| Compound | Symmetry | experiment | Theory | Remark | Result |
|---|---|---|---|---|---|
| amorphous Si51K28B16Li5 oxide | - | - | r2SCAN+rVV10 | a learned potential made the glass; the cells have voids | compressional wave velocity 4.20 km s⁻¹; transverse sound velocity 2.42 km s⁻¹ |
| cubic SrF₂ | Fm3̄m | longitudinal speed of sound = 5.208 km/s (fluorite, 300 K, Hill average of single-crystal constants, ultrasonic pulse), transverse speed of sound = 2.92 km/s (fluorite), Debye temperature = 378 K (cubic, single crystal) | AM05 | - | P-wave velocity 5.16 km s⁻¹; transverse sound velocity 2.83 km s⁻¹; Debye temperature T_D 371 K |
| amorphous silicon boron oxynitride (B/(Si+B) = 0.35, N/(N+O) = 0.21) | - | - | r2SCAN+rVV10 | a learned potential made the glass; the cells have voids | compressional wave velocity 6.09 km s⁻¹; transverse sound velocity 3.56 km s⁻¹ |
| a-Al₀.₅₃Si₀.₃₉B₀.₀₈O₀.₉₅₆N₀.₄₉₃ | - | - | r2SCAN+rVV10 | a learned potential made the glass | compressional wave velocity 8.22 km s⁻¹; transverse sound velocity 4.75 km s⁻¹ |